Simulation summary

compound & symmetry & system & method & remark & electron effective mass [m0] \\
\hline
Au2Ga2Se3S & C2 & - & DFT-r2SCAN & - & 0.38 \\
Ga₂S₃ & I4₁md & -1% uniaxial strain along [001] & mBJ & - & 0.43 \\
Ba₃ZnMo₂O₉ & C2 & - & r2SCAN+U & - & 2.10 \\
AgMgZnF₆ & C2/c & - & DFT-r2SCAN & - & 22.00 \\
AsSb₃STe₅ & R3m & - & r2SCAN+rVV10 & - & 0.13 \\
NaLi₂Mn(CO₃)(PO₄) & P1̄ & - & r2SCAN+U & - & 0.65 \\
ScNiAs & F-43m & - & DFT (LDA) & doubtful & 1.01 \\
Be₃ZnTe₂S₂ & Cmm2 & - & DFT-r2SCAN & - & 0.33 \\
ordered Cs₁.₅K₀.₅CdCl₄ & P3̄m1 & - & r2SCAN+rVV10 & - & 0.50 \\
IrF₄ & Cmce & - & r2SCAN+rVV10 & - & 6.50 \\
GaTa₂F₁₁ & Ibam & - & DFT-r2SCAN & - & 3.80 \\
ordered Mg₀.₁₂₅Zn₀.₈₇₅O & Cm & -0.8% biaxial strain in the (100) plane & vdW-DF-C09 & - & 0.18 \\
Li₄OBr₂ & I4/mmm & - & r2SCAN-L & doubtful: the cell isn't fully relaxed & 0.45 \\
Ca3ZnO4 & Amm2 & - & DFT-r2SCAN & - & 0.41 \\
BiMgMnO₆ & P1̄ & - & DFT-r2SCAN & - & 1.80 \\
CuAgAl₂O₄ & P6̄m2 & 1 + 1 superlattice & WC & - & 0.69 \\
RbVO(PO4) & P212121 & - & r2SCAN+U & - & 17.00 \\
Li₄TbDy₃Te₈ & R3̄m & - & r2SCAN+rVV10 & - & 0.40 \\
C₆H₈N₈O₈ & C2/m & at 4.5 GPa & r2SCAN+D3(BJ) & - & 1.30 \\
BeGa₂SiN₄ & I4̄2m & - & DFT-PBEsol & - & 0.40 \\
(H3O)AsF6 & P-1 & - & r2SCAN+rVV10 & - & 0.79 \\
Li3Ca2PaS6 & C2/m & - & DFT-r2SCAN & - & 29.00 \\
Zn4SnGeO8 & C2/m & - & DFT-r2SCAN & - & 0.25 \\
NaBeF₃ & C2/c & - & DFT-r2SCAN & - & 0.62 \\
Ca2LaTaO6 & R-3 & - & r2SCAN+D3(BJ)-ATM & - & 0.78 \\
MgZnC2N4 & R-3m & - & DFT-r2SCAN & - & 0.84 \\
YAgS₂ & P3m1 & - & TASK & - & 0.97 \\
Rb2Yb2SbAs & P4mm & - & r2SCAN+rVV10 & - & 0.78 \\
K2PtI6 & P4/mnc & - & rSCAN & doubtful & 0.67 \\
RbMgAsCl₆ & P312 & - & r2SCAN+rVV10 & - & 1.90 \\
Rb₄Zr₆BCl₁₈ & C2/m & - & r2SCAN+rVV10 & - & 50.00 \\
CsPd2Cl5 & Pnma & - & r2SCAN+rVV10 & - & 2.90 \\